First-principles data

LuAlO3 (I4/mcm) | GGA-PBEsol | unit cell volume: 193.0 Å³ | number of atoms in the cell: 20
Li7N2H (R-3m) | r²SCAN | unit cell volume (hexagonal axes): 318.6 Å³ | number of atoms in the cell: 30
MgHfIrAl (F-43m) | GGA-PBEsol | unit cell volume: 259.2 Å³ | number of atoms in the cell: 16 | volume per atom: 16.20 Å³
Lu2O2Se (P63/mmc) | r2SCAN+D3(BJ) | unit cell volume: 160.3 Å³ | number of atoms in the cell: 10
TaZn7 (Fm-3m) | r²SCAN | unit cell volume: 473.8 Å³ | number of formula units Z: 4
Nb2IrCo5 (Amm2) | GGA-PBEsol | unit cell volume: 194.8 Å³ | number of formula units Z: 2
AgZnGaTe3 (P1) | LDA | unit cell volume: 172.5 Å³ | number of formula units Z: 1
Ag (R-3m) | GFN1-xTB (tight binding) | unit cell volume (hexagonal axes): 170.3 Å³ | number of atoms in the cell: 9
CaCu4In (F-43m) | GGA-PBEsol | unit cell volume: 364.8 Å³ | number of atoms in the cell: 24
InAl4N4Sb (I-4) | HSE06 | unit cell volume: 278.4 Å³ | number of atoms in the cell: 20
fluorite-type SnO2 | GGA-PBE | unit cell volume: 140.2 Å³ | number of atoms in the cell: 12
Ba4CuAuAs2 (P4/mmm) | PET-OMat-S (machine-learned potential) | unit cell volume: 258.5 Å³ | number of atoms in the cell: 8